Computed values

1. LiCa4GaAs4 (P21): r²SCAN unit-cell volume (20 atoms) 482.0 Å³